We ran r2SCAN meta-GGA on Ba2(TeO2)(TeO3) (Pm) and found that its average atomic basin volume of barium from Bader analysis is 25.4 Å3, its average atomic basin volume of tellurium from Bader analysis is 25.8 Å3 and its average atomic basin volume of oxygen from Bader analysis is 16.8 Å3. We ran r2SCAN meta-GGA on Ga3NiSr2Ge4 (P-4m2, #115) and found that its Sr 4d partial density of states at the Fermi level per eV per Sr atom is 0.20, its Ni 3d partial density of states at the Fermi level per eV per Ni atom is 0.57, its Ga 4s partial density of states at the Fermi level per eV per Ga atom is 0.069, its Ga 4p partial density of states at the Fermi level per eV per Ga atom is 0.16, its Ge 4s partial density of states at the Fermi level per eV per Ge atom is 0.058 and its Ge 4p partial density of states at the Fermi level per eV per Ge atom is 0.27. We ran GGA-PBEsol on strontium plumbate (C2/m, #12) and found that its electron effective mass is 0.31 m₀. We ran r2SCAN meta-GGA on WHfO5 (Pm, #6) (remark: doubtful) and found that its electron effective mass is 1.13 m₀. We ran r2SCAN meta-GGA on InLi3As2 (Ibam, #72) and found that its formation energy relative to the convex hull is 58 meV atom⁻¹, its E_coh per atom is 2.77 eV atom⁻¹ and its crystallographic density D_x is 3.95 g/cm^3. When CdCuLi2Cl6 (C2/c, #15) is calculated with r²SCAN+U, the enthalpy of formation is -1.41 eV atom⁻¹. When Pt5Ba (P6/mmm, #191) is calculated with r2SCAN meta-GGA, the elastic constant C11 is 224 GPa, the elastic constant C12 is 109 GPa, the elastic constant C13 is 129 GPa, the elastic constant C33 is 332 GPa and the elastic constant C44 is 71.5 GPa. We ran r2SCAN meta-GGA on Cu2Ba3O5 (Immm, #71) and found that its enthalpy of formation is -2.06 eV atom⁻¹. We ran r²SCAN + SOC on La2H5 (I41/amd, #141) (remark: The undoped crystal's own electrons and holes change the coefficient by 10 μV/K or more up to 10²¹ per cm³ at 300 K, up to 10²¹ at 600 K and up to 10²¹ at 900 K, and the second set's often at heavier doping and lower temperature too. Those values, of which some even have their sign reversed, hang on the overlap, and on giving electrons and holes the same relaxation time. r2SCAN can close a real gap. HSE06 gives these bands no gap) and found that its Seebeck coefficient S of the undoped material at 300 K is -6 μV K⁻¹, its Seebeck coefficient S of the undoped material at 600 K is -12 μV K⁻¹ and its Seebeck coefficient S of the undoped material at 900 K is -15 μV K⁻¹. When TaZrC (C2/m, #12) is calculated with r2SCAN meta-GGA, the elongation of the equilibrium crystal shape is 1.03, the equilibrium morphology flatness is 1.09, the area fraction of the dominant facet family in the Wulff shape is 41 %, the area-weighted mean surface energy from the Wulff construction is 2.29 J m-2, the energy of formation for a particle 5 nanometres in size is -0.366 eV atom⁻¹ and the sphericity of the equilibrium crystal shape is 0.90. When CuCo5 (Cmmm) (+0.75% biaxial strain in the (100) plane) is calculated with HSE03, the net magnetic moment μ is 1.60 μ_B/atom. We ran r2SCAN meta-GGA on CdCs2P2O7 (Pnma, #62) and found that its energy spacing of the two uppermost valence bands is 0.00 eV. We ran r²SCAN+rVV10 on the (101) face of BiBa2 (I4/mmm, #139) (terminated by Ba over Ba and Bi) and found that its vacuum work function is 2.20 eV. When Pb2Zn2KRb3 (Pm, #6) is calculated with GGA-PBEsol, the crystallographic density D_x is 4.558 g/cm^3, the average nearest-neighbour interatomic distance is 3.222 angstrom, the a-axis length is 6.872 angstrom, the b lattice parameter is 6.596 angstrom, the cell parameter along the c axis is 7.088 angstrom and the cell angle beta (conventional cell) is 107.6 degrees. We ran r²SCAN-L on NaYSSe (Cmmm, #65) and found that its calculated energy gap is 1.94 eV. We ran r2SCAN meta-GGA on Pb4Sn5Si3 (P3m1, #156) and found that its DOS near E_F (about ±0.4 eV) is 0.191 states/eV per atom. We ran r2SCAN meta-GGA on YGa (Cmcm) and found that its net magnetic moment μ is 0.13 μ_B/atom. When the (001) face of PdCaBN (P4/nmm, #129) (terminated by CaN over B) is calculated with r2SCAN meta-GGA, the change in distance of the outermost Ca atoms from the slab midplane on relaxation is -0.04 angstrom and the change in distance of the outermost N atoms from the slab midplane on relaxation is 0.01 angstrom. We ran r2SCAN meta-GGA on Zr3N2 (P-3m1, #164) and found that its ⟨q_Bader⟩(Zr) is 1.30 e and its ⟨q_Bader⟩(N) is -1.94 e. We ran GGA-PBEsol on Zr4AlGe (I422) and found that its stiffness matrix element C33 is 214.2 GPa, its stiffness matrix element C44 is 93.87 GPa, its ν_H is 0.250, its longitudinal sound velocity v_l (polycrystalline) is 5.706 km/s, its transverse sound velocity v_t of the polycrystalline aggregate is 3.294 km/s and its Debye characteristic temperature from elastic data is 402.2 K. When AcOHBr2 (P21/m, #11) is calculated with r²SCAN+rVV10 shifted to the HSE06 gap, the optical absorption edge at 1 μm⁻¹ (direct transitions only) is 5.87 eV, the calculated offset of the absorption onset above the band gap is 0.56 eV, the optical absorption edge at 10 μm⁻¹ (direct transitions only) is 6.51 eV, the direct absorption coefficient at 589 nm is 0.00 per μm and the photovoltaic efficiency limit of a 0.5 μm film from direct optical transitions is 0.0 %. We ran r2SCAN meta-GGA on PbKRbO3 (C2/c, #15) and found that its elastic constant C46 is -9.9 GPa. We ran DFT-LDA on C8H5ClN2O6 (P-1, #2) (remark: doubtful: it includes the strain energy of another functional's geometry) and found that its enthalpy of formation is -0.37 eV atom⁻¹. When nickel oxide (100) on monoclinic gallium oxide (100), coincidence cell 2 is calculated with r²SCAN+rVV10, the W_sep is 2.28 J m-2, the shortest distance across the interface is 2.01 angstrom and the interface dipole barrier is -0.245 eV. When a K substitutional on Ba in Ga2BaSe4 (Cccm, #66) (at the allowed chemical potentials that minimize its formation energy) is calculated with r²SCAN+rVV10 with HSE06 band edges (remark: further charges may be stable), the defect formation energy E^f for a mid-gap Fermi level is -0.10 eV. We ran r²SCAN, from the optical spectrum on PtGe4 (Ccce, #68) and found that its intraband plasma energy ħω_p is 2.84 eV. When aluminum(111) on dicalcium stannide (100) is calculated with r²SCAN+rVV10 (remark: this method failed a lab check: work of separation), the W_sep is 1.06 J m-2. When Li2Cs3Cl5 (Imm2, #44) (in the Cs3Li2Br5 lattice) is calculated with optB88-vdW, the calculated smallest direct gap is 4.430 eV. We ran HSE06 hybrid DFT on a P substitutional on S (4-fold site) in tin(II) sulfide (Amm2, #38) (sublattice concentration 1/12) and found that its DOS near E_F (about ±0.4 eV) is 0.175 states/eV per atom. When MoY6Sb2 (P-62m, #189) is calculated with r²SCAN+rVV10, the total DOS at the Fermi energy calculated with SOC is 0.52 per eV per atom. We ran HSE06 + SOC on positive charge carriers (holes) in Ag3K3As2 (R-3m, #166) and found that its absolute Seebeck coefficient S(T = 300 K) at doping level N = 1e+18 cm⁻³ is 455 μV K⁻¹, its absolute Seebeck coefficient S(T = 300 K) at doping level N = 1e+19 cm⁻³ is 264 μV K⁻¹, its absolute Seebeck coefficient S(T = 300 K) at doping level N = 1e+20 cm⁻³ is 124 μV K⁻¹ and its absolute Seebeck coefficient S(T = 300 K) at doping level N = 1e+21 cm⁻³ is 83 μV K⁻¹. When a N substitutional on S in I-copper tungsten sulfide (I-42m, #121) is calculated with r²SCAN+rVV10 with HSE06 band edges, the trap level E_t − E_v (−/0) is 0.98 eV and the trap depth E_c − E_t (−/0) is 1.35 eV.